Computed values

TiBeGe (space group P63/mmc), spin-orbit: if heavy by r2SCAN => phonon-limited resistivity at 300 K along the best direction in r2SCAN, with any correction for spin-orbit coupling 16.59 μΩ cm, ratio of the highest to the lowest resistivity by direction in r2SCAN, with any correction for spin-orbit coupling 1.18, phonon-limited resistivity at 77 K by Ziman's formula in r2SCAN, with any correction for spin-orbit coupling 1.71 μΩ cm, rise of the phonon-limited resistivity with temperature at 300 K in r2SCAN, with any correction for spin-orbit coupling 0.413 % per K, Drude lifetime of the electrons at 300 K in r2SCAN, with any correction for spin-orbit coupling 33.2 fs, plasma energy in r2SCAN, with any correction for spin-orbit coupling 2.83 eV